First-principles data

| Formula | Symmetry | Functional | Result |
|---|---|---|---|
| trigonal CdZnSSe | P3m1 | vdW-DF2 | unit cell volume 108.5 Å³; number of atoms in the cell 4 |
| cubic WRhCd2 | Fm-3m | PBEsol | unit cell volume (16 atoms) 263.9 Å³; volume per atom 16.49 Å³ |
| GaSb-I | - | r2SCAN+rVV10 | unit cell volume (Z = 4) 227.4 Å³ |
| rhombohedral TiAlN2 | R3m | PET-MAD-S 1.6 (machine-learned potential) | unit cell volume (hexagonal axes) 135.4 Å³; number of atoms in the cell 12 |
| antiperovskite Fe3SnC | Pm-3m | r²SCAN | unit cell volume 60.65 Å³; number of formula units Z 1; volume per atom 12.13 Å³ |
| Zn4Sn4O11 | P1 | r²SCAN | unit cell volume (19 atoms) 220.6 Å³ |
| hexagonal TaCuSi | P63/mmc | OFR2 | unit cell volume 83.85 Å³; number of atoms in the cell 6; volume per atom 13.98 Å³ |
| hexagonal Al4SeS3 | P-6m2 | PBE+D3(BJ) | unit cell volume 354.6 Å³; number of formula units Z 2 |
| tetragonal Rb2ZnGeSe4 | P42/mcm | r²SCAN | unit cell volume (Z = 2) 439.0 Å³ |
| tetragonal Co4AuGa5 | P4/mmm | r²SCAN | unit cell volume (10 atoms) 126.4 Å³ |
| monoclinic Sc3AlIn2N6 | Cm | SevenNet-0 (machine-learned potential) | unit cell volume 277.9 Å³; number of atoms in the cell 24 |
| monoclinic KRbLaSbSe4 | P2/m | MS-B86bl | unit cell volume (Z = 1) 264.8 Å³; volume per atom 33.10 Å³ |